Simulation summary

With r²SCAN+rVV10, we obtain for alpha-TeI a minimum Te–I interatomic distance of 2.76 angstrom and a d$_{NN}$(Te–Te) of 2.81 angstrom. Calculations on Tl2ScPaTe4 [P2/m] with r²SCAN+rVV10 yield a net spin moment of 0.2 Bohr magnetons per atom. Calculations on orthorhombic Zr$_3$NiSi$_2$ [Pnma, no. 62] with r2SCAN meta-GGA yield a resistivity–mean free path product along the worst axis of 41.4 ×10⁻¹⁶ Ω m². With r2SCAN meta-GGA, we obtain for monoclinic Co$_3$Zn$_2$Ge [C2/m, no. 12] a stiffness matrix element C$_{44}$ of 84.4 GPa, a stiffness matrix element C$_{55}$ of 71.9 GPa, a stiffness matrix element C$_{66}$ of 103 GPa, a stiffness matrix element C$_{15}$ of 42.6 GPa, a stiffness matrix element C$_{25}$ of -26.2 GPa and a stiffness matrix element C$_{35}$ of -0.8 GPa.